Calculated properties

Formula; Space group; Functional; Volume [Å^3/atom]
yttrium hexaboride; Pm-3m; PET-MAD-S 1.6 (machine-learned potential); 9.6
SnP2O6; Cc; r2SCAN meta-GGA; 17.0